formula, space group, system, functional, interstitial carbon binding energy [eV], ΔV_rel(C_i) [Å³], change in the cell's net magnetic moment due to a single carbon interstitial [μB]
Nb₁₀C₇, "C2/m, no. 12", interstitial carbon (Cᵢ), r2SCAN, 1.53, 1.6, 0.00